First-principles data

Q: What does r2SCAN give for LaBi (space group P4/mmm, no. 123) (same cell size and shape as LaSb) (remark: doubtful)?
A: The average band velocity magnitude at EF is 3.767 10⁵ m/s.

Q: What does r2SCAN give for a CdGeP2 chalcopyrite(110) slab?
A: The surface energy per unit area is 0.72 J/m2.

Task: estimate the r2SCAN with HSE06 band edges result for Si_Ti in rutile TiO2 (space group P42/mnm, no. 136).
Answer: number of unpaired electrons (q = +2) 0.00, number of unpaired electrons (q = +1) 1 and number of unpaired electrons (q = 0) 0.00

Task: estimate the r2SCAN result for Mn4CoGe (space group Cmmm, no. 65).
Answer: ρ 7.16 g/cm^3, signed distance to the hull of all other phases (positive above) 47 meV atom⁻¹, crystal binding energy relative to isolated atoms 3.74 eV/atom and density of states at the Fermi energy 0.25 per eV per atom

Q: What does Boltzmann equation in r2SCAN give for AlN (space group Fm-3m, no. 225) (temperature: 300, grain: 2)?
A: The direction-averaged lattice contribution to the thermal conductivity at 300 K from Boltzmann transport theory at the r2SCAN level is 75.31 W m-1 K-1, the lowest directional κL at 300 K (r2SCAN, phonon BTE) is 75.31 W m-1 K-1, the anisotropy factor κ_lat(max)/κ_lat(min) at T = 300 K from the BTE with the r2SCAN meta-GGA is 1.00, the ⟨Γ/ω⟩ (phonon BTE, r2SCAN, 300 K) is 0.81 %, the Wigner coherence term as a fraction of the total lattice thermal conductivity at 300 K (r2SCAN, Boltzmann transport) is 0.81 % and the isotropically averaged lattice contribution to the thermal conductivity at 300 K for a crystallite size of 2 nm (Boltzmann equation, r2SCAN functional) is 5.62 W m-1 K-1.
Measurements on AlN (hexagonal, P63mc) find a thermal conductivity of 285 W/(m K).

Task: estimate the r2SCAN result for PdCu6Sn (space group P-6m2, no. 187).
Answer: heat of formation -0.03 eV/atom

Task: estimate the r2SCAN+rVV10 result for CuScSn2Se5 (space group Cmc21, no. 36).
Answer: EFG Vzz (Cu) -2.05 ×10²¹ V/m², η of the EFG at Cu 0.58, size of the Cu NMR quadrupolar coupling CQ 10.9 MHz, highest NQR transition frequency for Cu 5.74 MHz, EFG Vzz (Sc) 0.26 ×10²¹ V/m² and η of the EFG at Sc 0.58

Task: estimate the r2SCAN + SOC result for ZrS3 (space group Cmcm, no. 63).
Answer: hole-band spin splitting 0.00 meV, α (VB spin splitting) 0.00 eV Å, conduction band spin-splitting energy 0.00 meV and conduction-band spin-splitting coefficient α 0.00 eV Å

Q: What does r2SCAN+D3(BJ)-ATM give for V_O^0 (4-fold site) in CuTi2O5 (space group C2/c, no. 15) (32-atom host supercell)?
A: The cell spin magnetic moment is 2 μ_B and the maximum spin magnetic moment on a single atom is 0.515 μ_B.

Q: What does PBEsol give for Sr2CdSi (space group Amm2, no. 38)?
A: The polycrystalline Poisson's ratio ν (Hill average) is 0.255, the longitudinal wave velocity of the polycrystalline aggregate is 3.789 km/s, the transverse wave speed cT in a polycrystalline solid is 2.174 km/s and the Debye temperature (elastic) is 229.7 K.

Q: What does r2SCAN give for PbHoCuSe3 (space group Pnma)?
A: The EFG Vzz (Pb) is -6.22 ×10²¹ V/m², the η of the EFG at Pb is 0.10, the EFG Vzz (Cu) is -1.34 ×10²¹ V/m², the η of the EFG at Cu is 0.28, the size of the Cu NMR quadrupolar coupling CQ is 7.13 MHz and the highest NQR transition frequency for Cu is 3.61 MHz.

Q: What does r2SCAN+rVV10 give for Mg3TeSe2 (space group Cc, no. 9) (300 K)?
A: The κ_lat (a axis) is 10 W m-1 K-1, the κL along b is 8.7 W m-1 K-1 and the κph ∥ c is 10 W m-1 K-1.